Computed values

r2SCAN+rVV10 predicts that rhombohedral TlGeBr<sub>3</sub> (R3m, rhombohedral) has a crystal density of 5.09 g/cc, an energy above the convex hull of competing phases of 46 meV atom⁻¹ and an energy of cohesion of 2.88 eV atom⁻¹.
DFT (r2SCAN) gives LiTaS3 (Pnma) (no spin) a crystal density of 4.60 g/cc and an energy of cohesion of 4.92 eV atom⁻¹.
DFT-PBEsol predicts that CuAlSe2 (R-3m) has a crystal density of 4.753 g/cc, an avg. NN distance r<sub>NN</sub> of 2.318 Å, a lattice parameter along the a axis of 3.731 Å, a lattice constant c of 21.60 Å and an avg. NN distance at the Se site (4 neighbors) of 2.470 Å. When CuAlSe2 (chalcopyrite, I-42d) is measured, the density is 4.7 g/cm³.
r2SCAN+U predicts that triclinic NiFeO(AsO<sub>4</sub>) (P-1, triclinic) has a crystal density of 5.08 g/cc and an energy above the convex hull of competing phases of 7 meV atom⁻¹.
DFT (r2SCAN) predicts that monoclinic CuNiO<sub>2</sub> (P2<sub>1</sub>/m, monoclinic) has a crystal density of 6.74 g/cc, an energy above the convex hull of competing phases of 50 meV atom⁻¹ and an energy of cohesion of 4.48 eV atom⁻¹.
DFT (r2SCAN) predicts that tetragonal Ca<sub>2</sub>RhH<sub>5</sub> (P4/mmm, tetragonal) has a crystal density of 3.33 g/cc, an energy above the convex hull of competing phases of 96 meV atom⁻¹, an energy of cohesion of 3.24 eV atom⁻¹ and a N(E<sub>F</sub>) of 0.21 per eV per atom. Experimentally, Ca2RhH5 (fluorite-type metal lattice, Fm-3m) has a density of 3.4 g/cm³.
DFT (r2SCAN) gives olivine-type lithium magnesium phosphate a crystal density of 3.01 g/cc, an energy above the convex hull of competing phases of -19 meV atom⁻¹ and an energy of cohesion of 5.35 eV atom⁻¹.
DFT-PBE gives orthorhombic WCr<sub>2</sub>MnB<sub>4</sub> (Imm2, orthorhombic) a crystal density of 8.96 g/cc, an energy above the convex hull of competing phases of 24 meV atom⁻¹, an energy of cohesion of 6.15 eV atom⁻¹ and a N(E<sub>F</sub>) of 0.51 per eV per atom.
DFT-PBEsol predicts that tetragonal Cu<sub>3</sub>NiS<sub>4</sub> (I-42m, tetragonal) has a crystal density of 4.76 g/cc and a N(E<sub>F</sub>) of 0.77 per eV per atom.
DFT (LDA) gives tetragonal Co<sub>2</sub>IrGa<sub>2</sub> (P4/mmm, tetragonal) a crystal density of 12.58 g/cc and a N(E<sub>F</sub>) of 0.82 per eV per atom.
DFT (r2SCAN) gives Lu6WO12 (R-3) a crystal density of 9.76 g/cc, an energy above the convex hull of competing phases of -10 meV atom⁻¹ and an energy of cohesion of 7.18 eV atom⁻¹.
DFT (r2SCAN) predicts that orthorhombic CsAu<sub>2</sub>As (Pnma, orthorhombic) has a crystal density of 7.50 g/cc, an energy above the convex hull of competing phases of 92 meV atom⁻¹, an energy of cohesion of 2.96 eV atom⁻¹ and a N(E<sub>F</sub>) of 0.10 per eV per atom.
DFT (r2SCAN) gives trigonal KRhTe<sub>2</sub> (P-3m1, trigonal) a crystal density of 5.84 g/cc.
r2SCAN+U predicts that orthorhombic Mn<sub>2</sub>Fe<sub>2</sub>O<sub>5</sub> (Cmcm, orthorhombic) has a crystal density of 5.37 g/cc and an energy above the convex hull of competing phases of 55 meV atom⁻¹.
DFT (r2SCAN) gives orthorhombic CuZn<sub>2</sub>AlPo<sub>4</sub> (Pmn2<sub>1</sub>, orthorhombic) a crystal density of 7.05 g/cc, an energy above the convex hull of competing phases of 44 meV atom⁻¹ and an energy of cohesion of 2.61 eV atom⁻¹.
r2SCAN+rVV10 predicts that trigonal InGe<sub>4</sub>SeI<sub>2</sub> (P-3m1, trigonal) has a crystal density of 5.30 g/cc, an energy above the convex hull of competing phases of 45 meV atom⁻¹ and an energy of cohesion of 3.33 eV atom⁻¹.
rev-vdW-DF2 gives monoclinic SnGeOF<sub>2</sub> (C2/m, monoclinic) a crystal density of 4.54 g/cc and an energy above the convex hull of competing phases of 25 meV atom⁻¹.
DFT (r2SCAN) gives SrSiOS2 (Cm) a crystal density of 2.68 g/cc, an energy above the convex hull of competing phases of 49 meV atom⁻¹ and an energy of cohesion of 5.17 eV atom⁻¹.
PBE+U gives tetragonal chromium arsenate (P-42<sub>1</sub>m, tetragonal) a crystal density of 5.31 g/cc.
DFT (r2SCAN) predicts that Co12Pt3In (Im-3m) has a crystal density of 11.82 g/cc, an energy of cohesion of 4.76 eV atom⁻¹ and a N(E<sub>F</sub>) of 0.791 per eV per atom.
DFT (r2SCAN) predicts that Ca3ScPd12Ge2 (P21/m) has a crystal density of 8.31 g/cc, an energy above the convex hull of competing phases of 35 meV atom⁻¹, an energy of cohesion of 4.44 eV atom⁻¹ and a N(E<sub>F</sub>) of 0.24 per eV per atom.
r2SCAN+U+rVV10 predicts that orthorhombic Fr<sub>2</sub>MnF<sub>5</sub> (Cmc2<sub>1</sub>, orthorhombic) has a crystal density of 5.58 g/cc and an energy above the convex hull of competing phases of 25 meV atom⁻¹.
r2SCAN+rVV10 gives I-phase copper(I) tetrathiomolybdate a crystal density of 4.02 g/cc and an energy of cohesion of 4.32 eV atom⁻¹.
DFT-PBE predicts that Cs2O (Pa-3) has a crystal density of 4.75 g/cc, an energy above the convex hull of competing phases of 93 meV atom⁻¹ and an energy of cohesion of 2.40 eV atom⁻¹. As measured, Cs2O (R-3m) has a density of 4.65 g/cm³ and a cohesive energy of 2.47 eV per atom (atomization enthalpy at 298 K, from measured heats, thermochemical cycle).